MgZn₅S₂Se₂Te₂ (C2, no. 5)
functional: HSE06
average bond length from Mg to its 4 closest atoms: 2.522 Å
average bond length from Zn to its 4 closest atoms: 2.513 Å